Q: What does r²SCAN+U give for LiAgCo2O4 (P63/mmc)?
A: The cell volume V is 150.7 Å³ and the number of atoms in the cell is 16.